Experiment gives ZnO (P63mc) at ambient pressure a longitudinal speed of sound of 6.4 km/s (300 K) and a transverse speed of sound of 2945 m/s (single crystal, thickness shear mode). Experiment gives ZnO (hexagonal, P63mc) at ambient pressure a Poisson's ratio of 0.358 (polycrystal, 293 K). Experiment gives ZnO (wurtzite, P63mc) at ambient pressure a Debye temperature of 400 K (300 K). We ran DFT-PBEsol on B1 zinc monoxide (at p = 3 GPa) and found that its elastic constant C44 is 83.45 GPa, its ν_H is 0.337, its v_L (polycrystal) is 6.519 km s⁻¹, its polycrystalline transverse sound velocity is 3.232 km s⁻¹ and its Debye temperature from elastic constants is 507.9 K. When N2STi2 [P63/mmc] is calculated with DFT-r2SCAN, the net spin moment is 0.0 μ_B/atom. When PdSe2Tl2 [Pbam] is calculated with HSE06+D3, the formation enthalpy is -0.4 eV per atom. We ran DFT-r2SCAN on LaMoN3 [R3c] (remark: without LO-TO splitting) and found that its top zone-centre optical mode is 942 cm^-1. We ran r2SCAN+D4 on GaGeTe2 [P3m1] and found that its ρ is 5.44 g/cm³ and its energy above the convex hull of competing phases is 61 meV atom⁻¹. When Rb2PtC2 [P-3m1] (+3% biaxial strain in the (0001) plane, other dimensions held) is calculated with DFT-PBEsol, the effective mass of electrons is 0.26 m₀. In the lab, PbSe (rocksalt, Fm-3m) at ambient pressure shows a smallest direct gap of 0.29 eV (300 K). When rock-salt lead monoselenide (at p = 2 GPa) is calculated with B3PW91, the computed direct band gap is 1.004 eV. We ran DFT-r2SCAN on Te2Tl [I4/mmm] and found that its ρ is 6.81 g/cm³, its energy above the convex hull of competing phases is 47 meV atom⁻¹, its cohesive energy is 2.36 eV per atom and its Fermi-level density of states is 0.33 per eV per atom.